Computed values

Calculations on Hf2TiVO8 (Cm) with PBE0 (remark: another spin order may be lower) yield a net magnetic moment of 1.00 μB/formula unit.
With PBEsol, we obtain for CoCuAl (No. 156) (remark: another spin order may be lower) a net magnetic moment of 1.49 μB/formula unit.